DFT results

Compound & Symmetry & Method & Result \\
\hline
Sn$_{3}$GeSi & R3m, rhombohedral & PBEsol & cell volume V (hexagonal axes) 874.0 Å³; number of formula units Z 6; volume per atom 29.13 Å³ \\
Mn$_{3}$FeCo$_{2}$Ni$_{2}$ & C222, orthorhombic & PET-OMat-S (machine-learned potential) & cell volume V 177.4 Å³; number of atoms in the cell 16 \\